Crystal, Symmetry, Method, Result
AlGaInAs3, P3m1, GFN1-xTB (tight binding), cell volume 141.9 Å³; number of formula units Z 1; volume per atom 23.65 Å³
L10 NiAu, -, GGA-PBE, cell volume (Z = 1) 28.75 Å³
In3Pt2, P-3m1, PET-MAD-S 1.6 (machine-learned potential), cell volume (Z = 1) 100.6 Å³; volume per atom 20.12 Å³
A15 GaNb3, Pm-3n, r²SCAN, cell volume (8 atoms) 137.7 Å³